Computed values

At the r2SCAN+rVV10 level, Mg2In2SeS4 (P-3m1) shows a one-dimensional rms displacement of Mg atoms at 298 K of 0.118 angstrom, a one-dimensional rms displacement of In atoms at 298 K of 0.112 angstrom, a one-dimensional rms displacement of Se atoms at 298 K of 0.099 angstrom and a one-dimensional rms displacement of S atoms at 298 K of 0.111 angstrom.
At the r2SCAN+rVV10 level, C₆H₁₆Cu₂N₂O₁₂ (P1̄) shows a mean Bader atomic volume of nitrogen of 12.0 Å^3, a mean Bader atomic volume of hydrogen of 2.9 Å^3, a mean Bader atomic volume of copper of 10.4 Å^3, a mean Bader atomic volume of carbon of 5.9 Å^3 and a mean Bader atomic volume of oxygen of 16.8 Å^3.
At the AM05 level, Tl₂HgBr₄ (C2/m) (remark: doubtful: it relaxed to a cell whose proportions differ from the given one's by over 8%) shows a direction-averaged hole mass m_h (harmonic mean) of 0.987 m_0, a G_H of 5.81 GPa, a Hill Young's modulus E_H of 14.90 GPa, a ν_VRH of 0.281 and a polycrystalline P-wave velocity of 1.706 km/s.
At the DFT (r2SCAN) level, TiSbS₂ (C2/c) shows an atomic volume of 21.1 Å³/atom.
At the DFT (r2SCAN) level, V₂Ni₉Ge (P4/mmm) shows a ρλ along the worst axis of 26.7 ×10⁻¹⁶ Ω m².
At the r2SCAN+rVV10 level, P-6m2 NbN(10-10) on Fm-3m HfB12(110) shows a work of separation of 3.47 J m-2, a minimum distance across the interface d_min of 1.49 angstrom and a Φ(film) − Φ(substrate) of 0.70 eV.
At the HSE06+D3 level, antifluorite Li₂Te shows a formation energy from the elements of -1.20 eV/atom. Experiment gives it a formation enthalpy of -1.23 eV/atom (298 K).
According to DFT (r2SCAN), Zr3Pd2Zn4 (Cccm) has a hyperbolic bandwidth of 0.00 eV and a mean imaginary part of the interband dielectric function from 800 to 2500 nm of 48.
At the DFT (r2SCAN) level, Zr₂Fe₂GeSi (P6̄) shows a largest local moment of 2.39 Bohr magnetons, a net magnetization of 0.00 T, an absolute value of the spin polarization at E_F of 0.00 % and a ferromagnetic stabilization energy relative to the lowest competing magnetic order of -72 meV per magnetic atom.
At the DFT (r2SCAN) level, Pd3Au2B (Immm) shows a hyperbolic bandwidth of 0.00 eV and a mean imaginary part of the interband dielectric function from 800 to 2500 nm of 34.
At the HSE06 + SOC level, n-type carriers in Ca₂MgAl₂Si₃O₁₂ (P1) shows a thermoelectric power (TEP) at 600 K with doping of 1e+18 per cubic centimetre of -478 uV/K, a thermoelectric power (TEP) at 600 K with doping of 1e+19 per cubic centimetre of -283 uV/K and a thermoelectric power (TEP) at 600 K with doping of 1e+20 per cubic centimetre of -113 uV/K.
At the r2SCAN+rVV10 level, La₃InTe₂ (Immm) shows a ħω_p (intraband, unscreened) of 2.12 eV, a minimum Drude plasma frequency over polarization directions of 1.78 eV, a lowest bulk plasmon energy of 10.69 eV, a solar absorptance α_s (opaque) of 58 %, a daylight transmission at 10 nm thickness of 50 % and a hyperbolic bandwidth of 0.00 eV.
According to hybrid DFT (HSE06), Sb2O3 (Fd-3m) has a formation energy from the elements of -1.28 eV/atom. As measured, it has a formation enthalpy of -344.3 kcal/mol for Sb4O6 (senarmontite, 298 K).
At the HSE06 + SOC level, electrons in ScAl(BO3)2 (R-3) shows a thermoelectric power (TEP) at 600 K with doping of 1e+18 per cubic centimetre of -805 uV/K, a thermoelectric power (TEP) at 600 K with doping of 1e+19 per cubic centimetre of -607 uV/K, a thermoelectric power (TEP) at 600 K with doping of 1e+20 per cubic centimetre of -409 uV/K and a thermoelectric power (TEP) at 600 K with doping of 1e+21 per cubic centimetre of -216 uV/K.
According to r2SCAN+U, ZnFeIn2Ga2O7N (Cm) has a largest local moment of 3.97 Bohr magnetons, a net magnetization of 0.00 T and a ferromagnetic stabilization energy relative to the lowest competing magnetic order of -10 meV per magnetic atom.
At the DFT (r2SCAN) level, Pd₄SnSb (C2/m) shows an imaginary part of the interband dielectric function at 0.5 eV of 83, an imaginary part of the interband dielectric function at 0.75 eV of 38, an imaginary part of the interband dielectric function at 1 eV of 24, an imaginary part of the interband dielectric function at 1.25 eV of 18, an imaginary part of the interband dielectric function at 1.5 eV of 16 and an imaginary part of the interband dielectric function at 2 eV of 15.